First-principles data

formula; symmetry; system; functional; remark; work function [eV]
Fe3Si(211); Pm-3n, cubic; -; r2SCAN; -; 4.28
HoZn3(100); Pnma, orthorhombic; top layer half a plane of Zn, then HoZn; r2SCAN; -; 3.59
TaMoB3(170); Cmcm, orthorhombic; -; r2SCAN; -; 4.52
Pt2Al3Si(102); P4/nmm, tetragonal; -; r2SCAN; -; 4.44
Ta2CrB2; P4/mbm; (100) surface, ending in half a plane of Cr over B; r2SCAN; -; 4.10
Zr3CoAl3Sn2(10-10); P-62m, hexagonal; d_slab = 18.1 Å; PBEsol; -; 3.78
orthorhombic CaVO3(010); -; top layer CaO, then O; r2SCAN; -; 2.14
Hf3Ge2; P4/mbm; (110) surface, ending in half a plane of Hf2Ge2 over Ge; r2SCAN; -; 4.26
MgPdAu6(110); Fmmm, orthorhombic; d_slab = 11.7 Å; r2SCAN; -; 4.89
CaCu5; P6/mmm; (10-11) surface, ending in half a plane of Cu over Cu and CaCu2; r2SCAN; -; 4.03
FeAs; -; (001) film, about 9 Å thick; PBEsol; "not the ground state; doubtful"; 4.88
DyPdIn(10-10); P-62m, hexagonal; top layer In, then Pd; r2SCAN; -; 4.23